First-principles data

* AuAl in which palladium replaces 1 of 12 gold atoms: r2SCAN volume change on forming from the elements 2.79 %, heat of formation -0.4431 eV/atom, energy above competing phases 0.0057 eV/atom